With HSE06 hybrid DFT, we obtain for NaLaCu₂P₂ in P3̄m1 a calculated Eg of 0.00 eV.